CuNi2Ba (R-3m, no. 166) by DFT-r2SCAN => real relative permittivity (n² − k²) at 633 nm -3.8, ε″(633 nm) 15
Ta2Ag3Cs3S8 (C2, no. 5) by r2SCAN+rVV10 => electron DOS effective mass 1.3 m₀, CB effective density of states at 300 K 3.7e+19 cm⁻³, energy difference between the first and second conduction bands 0.20 eV, effective mass of a hole (m*h) 2.2 m₀, mh* (DOS) 4.7 m₀, effective valence band density of states (300 K) 2.6e+20 cm⁻³
Nb4TiZr (P2/m, no. 10) by DFT-r2SCAN => interband part of Im ε(ω) at a photon energy of 0.5 eV 104, interband part of Im ε(ω) at a photon energy of 0.75 eV 79, interband part of Im ε(ω) at a photon energy of 1 eV 51, interband part of Im ε(ω) at a photon energy of 1.25 eV 42, interband part of Im ε(ω) at a photon energy of 1.5 eV 30, interband part of Im ε(ω) at a photon energy of 2 eV 19
Al10Ru2Ca (Cmcm, no. 63), (111) facet, terminated by Ca0.5Al (out of CaAl) over Al and, on the other side, terminated by 0.5 Ca (out of CaAl) over 2 Al, Al, Al, 2 Al, Al, Al, 2 Ru, Al, Al, 2 Al, Al, Al, 2 Al, CaAl and Al by DFT-r2SCAN => surface energy γ̄ (mean of top and bottom surfaces) 1.64 J/m2, half the trace of the mean surface stress tensor (tensile positive) 1.2 N/m